DFT results

[r2SCAN meta-GGA] YCoAl4 (space group Cmcm): plasma energy ħω_p = 4.26 eV, root-mean-square Fermi velocity = 6.05 ×10⁵ m/s, ρ_0 × λ = 17.2 ×10⁻¹⁶ Ω m², lowest Drude plasma frequency = 2.52 eV, ω_p,max = 5.17 eV, product of resistivity and electron mean free path along the most favourable axis = 11.3 ×10⁻¹⁶ Ω m²
[r2SCAN meta-GGA] Sc₉HfAl₂ (space group P4/mmm, tetragonal): plasma energy ħω_p = 1.47 eV, root-mean-square Fermi velocity = 1.43 ×10⁵ m/s, ρ_0 × λ = 36.6 ×10⁻¹⁶ Ω m², lowest Drude plasma frequency = 1.06 eV, ω_p,max = 1.64 eV, product of resistivity and electron mean free path along the most favourable axis = 29.6 ×10⁻¹⁶ Ω m²
[r2SCAN meta-GGA] ScRuSn (space group I4/mmm, tetragonal): plasma energy ħω_p = 3.20 eV, root-mean-square Fermi velocity = 5.53 ×10⁵ m/s, ρ_0 × λ = 29.4 ×10⁻¹⁶ Ω m², lowest Drude plasma frequency = 1.58 eV, ω_p,max = 3.75 eV, product of resistivity and electron mean free path along the most favourable axis = 21.6 ×10⁻¹⁶ Ω m²
[r2SCAN meta-GGA] Cu₃Al (space group Pnma, orthorhombic): plasma energy ħω_p = 6.77 eV, root-mean-square Fermi velocity = 8.47 ×10⁵ m/s, ρ_0 × λ = 9.54 ×10⁻¹⁶ Ω m², lowest Drude plasma frequency = 6.59 eV, ω_p,max = 7.01 eV, product of resistivity and electron mean free path along the most favourable axis = 8.52 ×10⁻¹⁶ Ω m²
[r2SCAN meta-GGA] Co₅PdPt₆ (space group Cmmm, orthorhombic): plasma energy ħω_p = 5.49 eV, root-mean-square Fermi velocity = 5.55 ×10⁵ m/s, ρ_0 × λ = 11.0 ×10⁻¹⁶ Ω m², lowest Drude plasma frequency = 4.61 eV, ω_p,max = 5.92 eV, product of resistivity and electron mean free path along the most favourable axis = 9.59 ×10⁻¹⁶ Ω m²
[r2SCAN+rVV10] Sr₄Au₂Bi₅ (space group P2/m, monoclinic): plasma energy ħω_p = 4.37 eV, root-mean-square Fermi velocity = 7.53 ×10⁵ m/s, ρ_0 × λ = 21.1 ×10⁻¹⁶ Ω m², lowest Drude plasma frequency = 2.65 eV, ω_p,max = 6.42 eV, product of resistivity and electron mean free path along the most favourable axis = 10.9 ×10⁻¹⁶ Ω m²
[r2SCAN meta-GGA] LaMg₂Rh₂ (space group P4/mbm, tetragonal): plasma energy ħω_p = 3.92 eV, root-mean-square Fermi velocity = 6.08 ×10⁵ m/s, ρ_0 × λ = 20.1 ×10⁻¹⁶ Ω m², lowest Drude plasma frequency = 3.49 eV, ω_p,max = 4.68 eV, product of resistivity and electron mean free path along the most favourable axis = 14.3 ×10⁻¹⁶ Ω m²
[r2SCAN meta-GGA] BaSrPd10 (space group Pmmm): plasma energy ħω_p = 4.08 eV, root-mean-square Fermi velocity = 3.68 ×10⁵ m/s, ρ_0 × λ = 11.6 ×10⁻¹⁶ Ω m², lowest Drude plasma frequency = 3.73 eV, ω_p,max = 4.67 eV, product of resistivity and electron mean free path along the most favourable axis = 8.06 ×10⁻¹⁶ Ω m²